DFT results

Formula & Symmetry & Functional & Result \\
\hline
thallium plutonium titanium sulfide Tl2Pu2TiS6 & C2/m, No. 12 & r2SCAN+rVV10 & unit cell volume (Z = 2) 578.6 Å³; volume per atom 26.30 Å³ \\
Cu2CdSiSe4 & Pmn21 & r²SCAN & volume of the unit cell (Z = 2) 358.6 Å³ \\
praseodymium iron germanide PrFeGe3 & I4mm, No. 107 & PBEsol & unit-cell volume 176.0 Å³; number of formula units Z 2; volume per atom 17.60 Å³ \\
NbNiAl2 intermetallic & P4/mmm, No. 123 & r2SCAN+rVV10 & unit cell volume 56.26 Å³; number of atoms in the cell 4 \\
Sb & Pm-3m & LAK & volume of the unit cell 31.72 Å³; number of atoms in the cell 1; volume per atom 31.72 Å³ \\
La3ThZn2 intermetallic & Fmm2, No. 42 & PBEsol & volume of the unit cell (24 atoms) 637.0 Å³ \\
GeSi2O6 & C2, No. 5 & PBE & conventional cell volume (18 atoms) 238.2 Å³ \\
lead disulfide & I4/mcm, No. 140 & PBEsol & volume of the unit cell 274.9 Å³; number of atoms in the cell 12; volume per atom 22.91 Å³ \\